DFT results

Crystal, Symmetry, System, Method, Remark, Defect formation enthalpy with the Fermi energy at midgap [eV]
tetragonal Ag₂MgSnS₄, I-4, "sulfur vacancy, growth conditions giving the lowest defect formation energy", r2SCAN with HSE06 band edges, further charges may be stable, 1.65
orthorhombic magnesium diselenite, Pbcn, "chlorine atom occupying an oxygen lattice site, growth environment most conducive to this defect, lattice site 4c (0, 0.43, 0.25)", r2SCAN with HSE06 band edges, further charges may be stable, 2.47
marcasite FeTe2, Pnnm, "N on Te's site, in the growth that favours it most", r2SCAN with HSE06 band edges, -, 4.27
SrCuSbOSe2, P21/m, "Li on Sr's site, in the growth that favours it most", r2SCAN with HSE06 band edges, -, 0.20
orthorhombic germanium disulphide, Fdd2, "hydrogen in an interstitial position, growth conditions giving the lowest defect formation energy", r2SCAN+rVV10 with HSE06 band edges, -, 1.21
cinnabar (mercury(II) sulfide), -, "indium atom occupying a mercury lattice site, growth conditions giving the lowest defect formation energy", r2SCAN+rVV10 with HSE06 band edges, -, 0.36
orthorhombic MgHg₂Te₃, Cmc2₁, "tellurium vacancy, Wyckoff position 8b at (0.16, 0.33, 0.87), most favourable chemical potential limit for the defect", r2SCAN+rVV10 with HSE06 band edges, further charges may be stable, 1.31
BaHfF6, Cmme, "F vacancy, site 16o at 0.19 0.13 0.75, in the growth that favours it most", r2SCAN with HSE06 band edges, further charges may be stable, -1.71
rhombohedral CdZnTe₂, R3m, "holmium atom occupying a cadmium lattice site, growth conditions giving the lowest defect formation energy", r2SCAN+rVV10 with HSE06 band edges, -, 1.17
monoclinic Zn₂Si₂AsP₃, C2, "arsenic vacancy, growth conditions giving the lowest defect formation energy", r2SCAN with HSE06 band edges, -, 2.52
tetragonal AgCd₂InSe₄, I-42m, "tin atom occupying an indium lattice site, growth conditions giving the lowest defect formation energy", r2SCAN+rVV10 with HSE06 band edges, -, 0.12
tetragonal lithium calcium germanate, I-42m, "lithium vacancy, growth conditions giving the lowest defect formation energy", r2SCAN with HSE06 band edges, further charges may be stable, 0.40
triclinic lanthanum pyrosilicate, P1, "iron atom occupying a lanthanum lattice site, at (0.06, 0.53, 0.48) on Wyckoff site 1a, growth optimized to form this defect", r2SCAN with HSE06 band edges, further charges may be stable, 1.31
MgZrIrIn, F-43m, "Ir vacancy, in the growth that favours it most", r2SCAN with HSE06 band edges, -, 2.65
1T-zirconium disulphide, P-3m1, "niobium atom occupying a zirconium lattice site, growth conditions giving the lowest defect formation energy", r2SCAN+rVV10 with HSE06 band edges, -, 0.55
alpha-titanium nitride iodide, Pmmn, "nitrogen-on-iodine antisite, μi fixed by the host's decomposition phases", r2SCAN+rVV10 with HSE06 band edges, further charges may be stable, 2.44